DFT results

With DFT (PBEsol), we obtain for lithium indium telluride in Pmc2<sub>1</sub>, no. 26 a band gap temperature coefficient near 300 K at fixed lattice of -0.534 meV/K, a PBEsol high-frequency dielectric constant of 7.20, a static dielectric permittivity ε<sub>s</sub> from the PBEsol functional of 9.8 and an average energy of the IR-active phonons calculated with PBEsol of 22 meV. Experiment gives LiInTe2 (tetragonal, I-42d) a static permittivity of 7.9.